Simulation summary

1. Na2Se2 (P63/mmc): r2SCAN density 3.35 g/cm³, energy above competing phases -15 meV/atom, cohesive energy 2.80 eV/atom [observed: density = 3.35 g/cm³ (Li2O2 type)]
2. trirutile Li2TiF6: PBE density 2.89 g/cm³, energy above competing phases -68 meV/atom, cohesive energy 4.97 eV/atom
3. Mg5Ag (P6322): r2SCAN density 3.07 g/cm³, energy above competing phases 44 meV/atom, cohesive energy 1.95 eV/atom, states at Fermi level 0.28 per eV per atom
4. UScAl4 (F-43m): PBE density 5.64 g/cm³, energy above competing phases 132 meV/atom, cohesive energy 4.24 eV/atom, states at Fermi level 1.38 per eV per atom
5. Mn3Sb (Cmcm): r2SCAN density 6.59 g/cm³, energy above competing phases -6 meV/atom, cohesive energy 3.19 eV/atom, states at Fermi level 0.58 per eV per atom
6. CaPb (P4/mmm): r2SCAN+rVV10 density 7.11 g/cm³, energy above competing phases -48 meV/atom, cohesive energy 3.32 eV/atom, states at Fermi level 0.32 per eV per atom
7. RbCu4TeS2 (P4/mmm): r2SCAN density 5.53 g/cm³, cohesive energy 3.50 eV/atom, states at Fermi level 0.38 per eV per atom
8. FePdF6 (P-1): r2SCAN+U density 4.55 g/cm³
9. HfF4 (Pnma): r2SCAN density 6.82 g/cm³, energy above competing phases 48 meV/atom, cohesive energy 6.00 eV/atom [observed: HfF4 (C2/c): density = 7.1 g/cm³, cohesive energy = 5.97 eV per atom (heats of formation)]
10. InAsO4 (I41/a): r2SCAN+rVV10 density 6.52 g/cm³, cohesive energy 4.50 eV/atom
11. Cu(OH)F (P21): r2SCAN+rVV10 density 4.62 g/cm³, cohesive energy 3.86 eV/atom
12. RaCu2S2 (C2/m): r2SCAN density 6.51 g/cm³, energy above competing phases 39 meV/atom, cohesive energy 4.08 eV/atom
13. Heusler MgNi2Sb: PBE density 7.40 g/cm³, energy above competing phases 79 meV/atom, cohesive energy 3.65 eV/atom, states at Fermi level 0.45 per eV per atom
14. NdMn2Ge2 (I4/mmm): r2SCAN density 6.98 g/cm³, energy above competing phases -132 meV/atom, states at Fermi level 0.45 per eV per atom
15. RbNaMoO4 (P21): r2SCAN density 3.43 g/cm³, cohesive energy 4.91 eV/atom
16. VOF (Cmmm): r2SCAN+rVV10 density 4.42 g/cm³, energy above competing phases 82 meV/atom, cohesive energy 5.81 eV/atom [observed: VOF (rutile, P42/mnm): density = 4.46 g/cm³ (directly observed density)]
17. rock-salt ScAs, +2.4% equibiaxial strain in (001): PBEsol density 4.828 g/cm³, mean distance to the nearest neighbour 2.687 Å, shortest distance from As to its first shell of neighbours 2.687 Å, longest distance from As to its first shell of neighbours 2.770 Å, strain normal to the (001) plane -0.693 %
18. SrGeF4 (P4/nmm): r2SCAN+rVV10 density 4.65 g/cm³, energy above competing phases 86 meV/atom, cohesive energy 4.83 eV/atom
19. CsK2NaV2O6F2 (P-3m1): r2SCAN density 3.24 g/cm³, energy above competing phases 18 meV/atom, cohesive energy 4.89 eV/atom
20. SnSe (Immm): r2SCAN density 5.96 g/cm³, energy above competing phases 162 meV/atom, cohesive energy 3.19 eV/atom, states at Fermi level 0.13 per eV per atom [observed: SnSe (Pnma): cohesive energy = 619 kJ/mol, or 3.21 eV per atom (heats of formation); SnSe (orthorhombic, Pnma): density = 6.179 g/cm³ (300 K)]
21. K4FeCrO8 (Pmn21): r2SCAN+U density 2.84 g/cm³, energy above competing phases 36 meV/atom
22. Cs5GdO4 (Cm): r2SCAN density 5.06 g/cm³, energy above competing phases -4 meV/atom, cohesive energy 3.68 eV/atom
23. C15 ZrW2: PBEsol density 13.98 g/cm³, mean distance to the nearest neighbour 2.835 Å, lattice constant a 7.583 Å, mean distance from the W site to its 6 nearest neighbours 2.681 Å [observed: density = 14.31 g/cm³ (Cu2Mg type), a = 7.63 Å (C15)]
24. YFeB (P4/nmm): r2SCAN+rVV10 density 5.47 g/cm³, energy above competing phases 13 meV/atom, cohesive energy 5.51 eV/atom, states at Fermi level 0.58 per eV per atom
25. Ba3Ta2O8 (R-3): PBE density 6.40 g/cm³, energy above competing phases 20 meV/atom, cohesive energy 6.59 eV/atom
26. NbOs2Ir (Cmcm): r2SCAN density 18.61 g/cm³, cohesive energy 7.76 eV/atom, states at Fermi level 0.69 per eV per atom
27. MnOF2 (P4/mbm): r2SCAN+U density 3.52 g/cm³, states at Fermi level 0.342 per eV per atom
28. Cs2PbHgCl6 (P21/m): r2SCAN+rVV10 density 4.68 g/cm³, energy above competing phases 8 meV/atom, cohesive energy 2.99 eV/atom
29. Tl3Fe4F13 (I4/mmm): r2SCAN density 6.67 g/cm³, cohesive energy 4.12 eV/atom, states at Fermi level 1.00 per eV per atom
30. CsTaTe2 (P21/m): r2SCAN density 7.41 g/cm³, cohesive energy 3.92 eV/atom, states at Fermi level 0.289 per eV per atom
31. Tl2Sb (P-62m), NSP calculation: r2SCAN density 9.21 g/cm³, cohesive energy 2.24 eV/atom, states at Fermi level 0.315 per eV per atom
32. NaAgMnCl4 (P2/m): r2SCAN+U+rVV10 density 3.32 g/cm³, energy above competing phases 16 meV/atom